Q: What does PBEsol give for trigonal barium calcium iron sulfide (Ba<sub>3</sub>CaFe<sub>2</sub>S<sub>9</sub>) (P3m1, #156) (remark: not the ground state)?
A: The unit-cell volume is 324.1 Å³, the number of formula units Z is 1 and the volume per atom is 21.60 Å³.

Task: estimate the rev-vdW-DF2 result for monoclinic CoAl intermetallic (Cm, #8).
Answer: volume of the conventional unit cell 142.8 Å³ and number of atoms in the cell 12

Task: estimate the PET-OMAD-S (machine-learned potential) result for rhombohedral SnPb<sub>6</sub>STe<sub>6</sub> (R3m, #160).
Answer: volume of the conventional unit cell (hexagonal axes, 42 atoms) 1340 Å³

Q: What does MACE-MPA-0 (machine-learned potential) give for monoclinic copper zinc gallium telluride (Cu<sub>2</sub>ZnGaTe<sub>4</sub>) (C2, #5)?
A: The conventional cell volume (Z = 2) is 451.8 Å³.

Q: What does r2SCAN give for orthorhombic HMnOCl (Cmc2<sub>1</sub>, #36)?
A: The unit cell volume (Z = 4) is 215.9 Å³.

Q: What does LDA give for tetragonal Y<sub>2</sub>AsN (P4/mmm, #123)?
A: The cell volume V (4 atoms) is 74.95 Å³ and the volume per atom is 18.74 Å³.

Q: What does EAM (force field) give for monoclinic Pd<sub>3</sub>Ag<sub>2</sub>Cu<sub>2</sub> intermetallic (C2/m, #12)?
A: The unit-cell volume is 205.3 Å³ and the number of formula units Z is 2.

Q: What does r2SCAN give for Np4Tc7Ge6 (Im-3m)?
A: The volume of the unit cell (Z = 2) is 582.1 Å³ and the volume per atom is 17.12 Å³.

Q: What does r2SCAN give for Li8Ti3TaN8 (P-3m1)?
A: The conventional cell volume (Z = 1) is 177.8 Å³ and the volume per atom is 8.890 Å³.

Task: estimate the LDA result for cubic Li<sub>2</sub>PdIn intermetallic (F-43m, #216).
Answer: volume of the conventional unit cell (16 atoms) 241.8 Å³

Q: What does r2SCAN give for rhombohedral potassium sodium plutonium oxide (K2NaPu3O12) (R-3m)?
A: The cell volume V (hexagonal axes, Z = 3) is 878.6 Å³.

Task: estimate the r2SCAN+D3(BJ) result for MgAl2Se4 (R-3m).
Answer: cell volume (hexagonal axes, Z = 3) 499.1 Å³

Q: What does HSE06 give for L12 Mn<sub>3</sub>Ge (remark: doubtful)?
A: The conventional cell volume is 66.98 Å³ and the number of formula units Z is 1.

Q: What does r2SCAN+rVV10 give for Pd3Te2 (Cmcm)?
A: The cell volume is 390.6 Å³ and the number of atoms in the cell is 20.

Task: estimate the PET-OMAD-S (machine-learned potential) result for hexagonal lanthanum aluminum arsenide (La<sub>2</sub>AlAs<sub>3</sub>) (P-6m2, #187).
Answer: conventional cell volume (Z = 1) 152.9 Å³

Task: estimate the r2SCAN+rVV10 result for Cs2TlBi (Fm-3m).
Answer: cell volume V 717.3 Å³ and number of formula units Z 4

Task: estimate the r2SCAN result for tetragonal calcium iron rhodium phosphide (CaFeRhP<sub>2</sub>) (I-4m2, #119).
Answer: unit cell volume 155.2 Å³ and number of atoms in the cell 10

Q: What does HSE06 give for Cu2SnSiP4 (I-4)?
A: The volume of the unit cell (16 atoms) is 311.3 Å³.

Q: What does PBEsol give for cubic magnesium sulfide (MgS) (F-43m, #216)?
A: The volume of the conventional unit cell (8 atoms) is 180.2 Å³ and the volume per atom is 22.53 Å³.

Task: estimate the r2SCAN result for BiInF6 (R-3).
Answer: conventional cell volume (hexagonal axes) 395.5 Å³, number of atoms in the cell 24 and volume per atom 16.48 Å³

Task: estimate the PBEsol result for rhombohedral IrCo<sub>2</sub>NiGa<sub>4</sub> intermetallic (R-3m, #166).
Answer: cell volume (hexagonal axes, 24 atoms) 294.3 Å³

Task: estimate the PBE result for tetragonal hafnium tantalum telluride (HfTaTe) (P4/nmm, #129).
Answer: volume of the conventional unit cell (6 atoms) 144.9 Å³

Q: What does r2SCAN give for trigonal PdCo<sub>3</sub>Au<sub>3</sub>In<sub>5</sub> intermetallic (P3m1, #156)?
A: The cell volume V (Z = 1) is 232.1 Å³.

Task: estimate the r2SCAN+rVV10 result for monoclinic InSbS<sub>3</sub> (P2<sub>1</sub>/m, #11).
Answer: cell volume V 240.7 Å³, number of atoms in the cell 10 and volume per atom 24.07 Å³

Task: estimate the LDA result for Ga2Se2S (Cm).
Answer: unit cell volume 491.2 Å³ and number of formula units Z 4

Q: What does PET-OMat (a learned potential that was trained on PBE), at its own relaxed structure and not DFT's give for LaIr2 (Fd-3m)?
A: The unit cell volume (24 atoms) is 463.4 Å³.

Q: What does GFN1-xTB (tight binding) give for C (P43212)?
A: The unit cell volume is 65.10 Å³, the number of atoms in the cell is 12 and the volume per atom is 5.425 Å³.

Q: What does optB86b-vdW give for diamond cubic Si?
A: The unit-cell volume (8 atoms) is 162.4 Å³.

Task: estimate the r2SCAN result for hexagonal Ti<sub>3</sub>Nb<sub>3</sub>Ge<sub>2</sub>Si (P-62m, #189).
Answer: conventional cell volume (9 atoms) 146.1 Å³ and volume per atom 16.23 Å³

Task: estimate the r2SCAN result for stibnite (Sb<sub>2</sub>S<sub>3</sub>).
Answer: conventional cell volume (Z = 4) 520.0 Å³

Task: estimate the SevenNet-l3i5 (machine-learned potential) result for trigonal indium gallium aluminum arsenide (In<sub>2</sub>Ga<sub>3</sub>AlAs<sub>6</sub>) (P3m1, #156).
Answer: unit cell volume 308.8 Å³ and number of atoms in the cell 12

Task: estimate the PBEsol result for MnFe4Co2Pd (P4/mmm).
Answer: conventional cell volume 187.8 Å³, number of atoms in the cell 16 and volume per atom 11.73 Å³